Computed values

Calculations on Sc2Hf3TaN6 in C2/m with DFT-r2SCAN yield a principal component of the electric field gradient at the scandium site of -0.31 ×10²¹ V/m², an asymmetry parameter η of the Sc EFG tensor of 0.19, a Sc quadrupolar coupling constant C_Q (absolute value) of 1.62 MHz, a frequency of the uppermost Sc NQR line of 0.346 MHz, a principal component of the electric field gradient at the tantalum site of 2.75 ×10²¹ V/m² and an asymmetry parameter η of the Ta EFG tensor of 0.47.
With r2SCAN+rVV10, we obtain for K2SrInCl5 in Cmc21, #36 a principal component of the electric field gradient at the strontium site of 2.16 ×10²¹ V/m², an asymmetry parameter η of the Sr EFG tensor of 0.33, a Sr quadrupolar coupling constant C_Q (absolute value) of 15.9 MHz, a frequency of the uppermost Sr NQR line of 2.62 MHz, a principal component of the electric field gradient at the indium site of 5.24 ×10²¹ V/m² and an asymmetry parameter η of the In EFG tensor of 0.85.
Calculations on ZrVCo in Imma, #74 with DFT-r2SCAN yield a principal component of the electric field gradient at the zirconium site of -4.33 ×10²¹ V/m², an asymmetry parameter η of the Zr EFG tensor of 0.99, a Zr quadrupolar coupling constant C_Q (absolute value) of 18.4 MHz, a frequency of the uppermost Zr NQR line of 4.88 MHz, a principal component of the electric field gradient at the vanadium site of 1.06 ×10²¹ V/m² and an asymmetry parameter η of the V EFG tensor of 0.69.
Calculations on Hf3V3N in Fd-3m, #227 with DFT-r2SCAN yield a principal component of the electric field gradient at the hafnium site of -14.4 ×10²¹ V/m², an asymmetry parameter η of the Hf EFG tensor of 0.30, a Hf quadrupolar coupling constant C_Q (absolute value) of 1172 MHz, a frequency of the uppermost Hf NQR line of 249 MHz, a principal component of the electric field gradient at the nitrogen site of 0.36 ×10²¹ V/m² and an asymmetry parameter η of the N EFG tensor of 0.51.
Calculations on ZrFe2BC in Cmcm, #63 with DFT-r2SCAN yield a principal component of the electric field gradient at the boron site of 0.83 ×10²¹ V/m², an asymmetry parameter η of the B EFG tensor of 0.07, a B quadrupolar coupling constant C_Q (absolute value) of 0.811 MHz, a frequency of the uppermost B NQR line of 0.406 MHz, a principal component of the electric field gradient at the carbon site of -1.14 ×10²¹ V/m² and an asymmetry parameter η of the C EFG tensor of 0.79.
Calculations on AgScI4 in P2/m, #10 with r2SCAN+rVV10 yield a principal component of the electric field gradient at the silver site of 3.91 ×10²¹ V/m², an asymmetry parameter η of the Ag EFG tensor of 0.22, a principal component of the electric field gradient at the scandium site of -1.73 ×10²¹ V/m², an asymmetry parameter η of the Sc EFG tensor of 0.02, a Sc quadrupolar coupling constant C_Q (absolute value) of 9.22 MHz and a frequency of the uppermost Sc NQR line of 1.98 MHz.
With DFT-r2SCAN, we obtain for ScAu2Zn2 in I4/mmm, #139 a principal component of the electric field gradient at the scandium site of 3.94 ×10²¹ V/m², an asymmetry parameter η of the Sc EFG tensor of 0.00, a Sc quadrupolar coupling constant C_Q (absolute value) of 20.9 MHz, a frequency of the uppermost Sc NQR line of 4.49 MHz, a principal component of the electric field gradient at the zinc site of -3.00 ×10²¹ V/m² and an asymmetry parameter η of the Zn EFG tensor of 0.00.
With DFT-r2SCAN, we obtain for Y4Cu3O4S4 in I-42m, #121 a principal component of the electric field gradient at the yttrium site of 6.60 ×10²¹ V/m², an asymmetry parameter η of the Y EFG tensor of 0.09, a principal component of the electric field gradient at the sulfur site of -5.80 ×10²¹ V/m², an asymmetry parameter η of the S EFG tensor of 0.48, a S quadrupolar coupling constant C_Q (absolute value) of 9.73 MHz and a frequency of the uppermost S NQR line of 5.05 MHz.
Calculations on C8H7KS2 in P21/c, #14 with r2SCAN+rVV10 yield a principal component of the electric field gradient at the potassium site of 0.79 ×10²¹ V/m², an asymmetry parameter η of the K EFG tensor of 0.64, a K quadrupolar coupling constant C_Q (absolute value) of 1.16 MHz and a frequency of the uppermost K NQR line of 0.616 MHz.
Calculations on Cd(SH)I in Pmn21, #31 with r2SCAN+rVV10 yield a principal component of the electric field gradient at the cadmium site of 4.29 ×10²¹ V/m², an asymmetry parameter η of the Cd EFG tensor of 0.57, a principal component of the electric field gradient at the hydrogen site of 2.00 ×10²¹ V/m², an asymmetry parameter η of the H EFG tensor of 0.01, a H quadrupolar coupling constant C_Q (absolute value) of 0.138 MHz and a frequency of the uppermost H NQR line of 0.104 MHz.
Calculations on LaMg2GaSn in I4mm, #107 with DFT-r2SCAN yield a principal component of the electric field gradient at the tin site of 10.6 ×10²¹ V/m² and an asymmetry parameter η of the Sn EFG tensor of 0.00.
Calculations on YMg5Au6 in P2/m with DFT-r2SCAN yield a principal component of the electric field gradient at the yttrium site of 1.90 ×10²¹ V/m² and an asymmetry parameter η of the Y EFG tensor of 0.62.
Calculations on Eu3GdAl8 in R3m, #160 with DFT-r2SCAN yield a principal component of the electric field gradient at the gadolinium site of 1.63 ×10²¹ V/m², an asymmetry parameter η of the Gd EFG tensor of 0.00, a Gd quadrupolar coupling constant C_Q (absolute value) of 50.2 MHz and a frequency of the uppermost Gd NQR line of 25.1 MHz.
With DFT-r2SCAN, we obtain for LiSbF6 in R-3, #148 a principal component of the electric field gradient at the lithium site of -0.014 ×10²¹ V/m², an asymmetry parameter η of the Li EFG tensor of 0.00, a Li quadrupolar coupling constant C_Q (absolute value) of 0.014 MHz, a frequency of the uppermost Li NQR line of 0.007 MHz, a principal component of the electric field gradient at the antimony site of -0.48 ×10²¹ V/m² and an asymmetry parameter η of the Sb EFG tensor of 0.00.
With DFT-r2SCAN, we obtain for PbAl2GeO6 in C2/c a principal component of the electric field gradient at the germanium site of -7.08 ×10²¹ V/m², an asymmetry parameter η of the Ge EFG tensor of 0.27, a Ge quadrupolar coupling constant C_Q (absolute value) of 33.5 MHz and a frequency of the uppermost Ge NQR line of 5.56 MHz.
With DFT-r2SCAN, we obtain for Sc2SiO4(CO3) in P-1, #2 a principal component of the electric field gradient at the silicon site of 1.78 ×10²¹ V/m², an asymmetry parameter η of the Si EFG tensor of 0.64, a principal component of the electric field gradient at the carbon site of 3.08 ×10²¹ V/m² and an asymmetry parameter η of the C EFG tensor of 0.18.